Simulation summary

Crystal & Space group & Method & Result \\
\hline
Mg4Pd5Sn4 & R3m & r²SCAN & average QTAIM charge of Mg 1.59 e; average QTAIM charge of Pd -1.31 e; average QTAIM charge of Sn 0.05 e \\
strontium calcium lead chloride SrCaPbCl₆ & P4₂nm & r²SCAN+rVV10 & average QTAIM charge of Sr 1.64 e; average QTAIM charge of Ca 1.61 e; average QTAIM charge of Pb 1.37 e; average QTAIM charge of Cl -0.77 e \\
potassium lead zinc sulfide K₂PbZn₂S₄ & C2/m & r²SCAN+rVV10 & average QTAIM charge of K 0.82 e; average QTAIM charge of Pb 1.04 e; average QTAIM charge of Zn 0.90 e; average QTAIM charge of S -1.12 e \\
InGeS₃ & C2/m & r²SCAN+rVV10 & average QTAIM charge of In 1.02 e; average QTAIM charge of Ge 1.40 e; average QTAIM charge of S -0.81 e \\
Y₂Mg₃In₃ intermetallic & Pmmm & r²SCAN & average QTAIM charge of Y 1.32 e; average QTAIM charge of Mg 0.85 e; average QTAIM charge of In -1.73 e \\
K2S2 & P-62m & r²SCAN+rVV10 & average QTAIM charge of K 0.80 e; average QTAIM charge of S -0.80 e \\
gold diantimonide (AuSb₂) & Pnnm & r²SCAN+rVV10 & average QTAIM charge of Au -0.68 e; average QTAIM charge of Sb 0.34 e \\
Hf₂Ir₃Pt₃ intermetallic & Pmmm & r²SCAN & average QTAIM charge of Hf 1.94 e; average QTAIM charge of Ir -0.61 e; average QTAIM charge of Pt -0.69 e \\
lanthanum copper sulfide LaCuS₂ & Pnma & r²SCAN & average QTAIM charge of La 1.90 e; average QTAIM charge of Cu 0.50 e; average QTAIM charge of S -1.20 e \\
barium gadolinium chloride BaGdCl₅ & C2/c & r²SCAN+rVV10 & average QTAIM charge of Ba 1.64 e; average QTAIM charge of Gd 2.12 e; average QTAIM charge of Cl -0.75 e \\
sodium actinium titanium oxide NaAcTi₂O₆ & Imm2 & r²SCAN & average QTAIM charge of Na 0.90 e; average QTAIM charge of Ac 2.30 e; average QTAIM charge of Ti 2.33 e; average QTAIM charge of O -1.31 e \\
cobalt(II) telluride (CoTe) & P6₃/mmc & r²SCAN & average QTAIM charge of Co 0.28 e; average QTAIM charge of Te -0.28 e \\
SrPt2In2 & P21/m & r²SCAN & average QTAIM charge of Sr 1.46 e; average QTAIM charge of Pt -1.25 e; average QTAIM charge of In 0.52 e \\
potassium tetrasulfide (KS₂) & I4̄2d & r²SCAN+rVV10 & average QTAIM charge of K 0.82 e; average QTAIM charge of S -0.41 e \\
PdNa₂SiP₂ & Ibam & r²SCAN & average QTAIM charge of Na 0.82 e; average QTAIM charge of Pd -0.30 e; average QTAIM charge of Si 1.65 e; average QTAIM charge of P -1.49 e \\
rubidium strontium chromium chloride RbSrCrCl₆ & P3̄1c & r²SCAN+U+rVV10 & average QTAIM charge of Rb 0.88 e; average QTAIM charge of Sr 1.64 e; average QTAIM charge of Cr 1.68 e; average QTAIM charge of Cl -0.70 e \\